KP2O5F in P1
functional: DFT-r2SCAN
ρ: 2.11 g/cc
energy relative to the most stable decomposition products: 2 meV per atom
atomization energy per atom: 4.93 eV per atom

Ca3SbN in P6_3/mmc
functional: DFT-HSE06
theoretical band gap: 1.2 eV

Ti2CuAl in P4/mmm
functional: DFT-r2SCAN
wavenumber of the lowest-lying optical phonon at the Brillouin zone centre (negative if imaginary): 157.2 cm-1

AuPS4 in C2/c
functional: DFT-r2SCAN
ρ: 3.46 g/cc
energy relative to the most stable decomposition products: -45 meV per atom
atomization energy per atom: 3.32 eV per atom

Li7Si2AsO10 in C222
functional: a learned potential, on a structure that the potential relaxed and DFT didn't
volume of the MLFF-optimized structure without DFT optimization: 9.82 Å3/atom
MLFF formation energy E_form of the MLFF-optimised structure without DFT re-optimisation: -2.584 eV per atom
energy relative to competing phases from a machine-learning potential, on a geometry optimized with the potential but not with DFT: 31 meV per atom

Li4Fe3MoO8 in R-3m
functional: r²SCAN+U
max. atomic moment: 3.98 μ_B
μ_0M_s: 0.93 T
E(lowest non-FM order) − E(FM): -93 meV per magnetic atom

rocksalt RbH
functional: DFT-PBE
formation energy: -0.2 eV per atom
expt.: formation enthalpy = -52.3 kJ/mol (single crystal, 298 K)

antifluorite Na2O, P = 15 GPa
functional: GW (G0W0 from PBEsol)
theoretical band gap: 5.0 eV

PbCdSe2 in R-3m
functional: DFT-PBE
wavenumber of the lowest-lying optical phonon at the Brillouin zone centre (negative if imaginary): 47.74 cm-1

Ti3Fe2Os2Si in R-3m
functional: DFT-r2SCAN
formation energy: -0.6 eV per atom

PdIrF6 in R-3
functional: DFT-r2SCAN
theoretical band gap: 0.4 eV

B2AsSb in P-4m2
functional: LAK
wavenumber of the lowest-lying optical phonon at the Brillouin zone centre (negative if imaginary): 168.6 cm-1